DFT results

When delta-caesium tin iodide is calculated with rVV10, the volume of the unit cell is 882.4 Å³ and the number of formula units Z is 4. When Pt5 Rh1 Y2 Zr4 (I4/mmm) is calculated with DFT (PBEsol), the unit cell volume (24 atoms) is 455.6 Å³. When Al1 As1 In1 N1 (P3m1) is calculated with DFT (PBEsol), the unit cell volume (Z = 3) is 223.7 Å³. We ran LAK on rocksalt titanium(IV) carbide (Fm$\bar{3}$m) and found that its cell volume (8 atoms) is 82.79 Å³ and its volume per atom is 10.35 Å³. We ran DFT (PBEsol) on Be3 Hg1 Mg1 Te6 Zn1 (Cm) and found that its unit cell volume is 1281 Å³ and its number of atoms in the cell is 48. When Ga2AlN3 (I-4m2) is calculated with DFT (PBEsol), the unit cell volume (Z = 2) is 132.7 Å³. When Fe1 Ni1 Pd1 Pt1 (Pmmm) is calculated with DFT (PBEsol), the unit cell volume is 52.20 Å³, the number of atoms in the cell is 4 and the volume per atom is 13.05 Å³. When Co1 Ir3 La18 Ni2 (P$\bar{1}$) is calculated with DFT (PBEsol), the cell volume V is 782.0 Å³ and the number of atoms in the cell is 24. When Hg4 S2 Se1 Te1 (I$\bar{4}$) is calculated with Stillinger-Weber (force field), the cell volume is 445.0 Å³, the number of formula units Z is 2 and the volume per atom is 27.81 Å³. We ran rVV10 on NaLiV2S4 (P-3m1) and found that its unit cell volume is 126.1 Å³, its number of atoms in the cell is 8 and its volume per atom is 15.76 Å³. When Mg$_2$P$_2$O$_7$ (dimagnesium diphosphate) (P4$_2$/ncm) is calculated with r²SCAN+rVV10, the unit cell volume is 830.3 Å³, the number of atoms in the cell is 44 and the volume per atom is 18.87 Å³. When Zr2MoRu (Fm-3m) is calculated with DFT-LDA, the unit cell volume (Z = 4) is 271.9 Å³.